DFT results

monoclinic Ca4 Pb1 Sn1 Te6 (C2/m) was studied in LDA (remark: doubtful: it includes the strain energy of another functional's geometry), where its energy of mixing from Ca2SnTe3 and Ca2PbTe3 in the Immm structure equals 0.010 meV/atom.